Simulation summary

* AuZn5 (P-62m): PET-MAD-S 1.6 (machine-learned potential) unit cell volume 87.52 Å³, number of formula units Z 1
* monoclinic SnBiYTe<sub>4</sub> (P2<sub>1</sub>/m, #11): r²SCAN+rVV10 unit cell volume (Z = 2) 499.4 Å³
* monoclinic Cu<sub>2</sub>PtCo (C2/m, #12): r2SCAN unit cell volume 101.2 Å³, number of formula units Z 2
* rhombohedral InBiSe<sub>2</sub>Te (R3m, #160): optB86b-vdW unit cell volume (hexagonal axes) 439.1 Å³, number of formula units Z 3
* rhombohedral Cu<sub>3</sub>Na<sub>2</sub>CsAs<sub>2</sub> (R-3m, #166): r²SCAN+rVV10 unit cell volume (hexagonal axes, 24 atoms) 560.4 Å³, volume per atom 23.35 Å³
* cubic Cu<sub>6</sub>YO<sub>8</sub>Cl (Fm-3m, #225): r2SCAN unit cell volume (64 atoms) 773.1 Å³
* Sc3AuAl2 (P4/mmm): PBEsol unit cell volume 113.2 Å³, number of formula units Z 1
* triclinic GaAuSiF<sub>6</sub> (P-1, #2): r2SCAN unit cell volume 254.5 Å³, number of formula units Z 2